Q: What does PBEsol+DMFT give for Cr2 Fe1 Pt9 in P4/mmm?
A: The largest local d moment surviving at long times in the paramagnet is 3.577 μ_B and the largest instantaneous d-shell magnetic moment is 3.809 μ_B.

Q: What does PBEsol+DMFT give for Nb1 O12 Ru1 Sr8 in R-3?
A: The largest local d moment surviving at long times in the paramagnet is 0.918 μ_B and the largest instantaneous d-shell magnetic moment is 1.383 μ_B.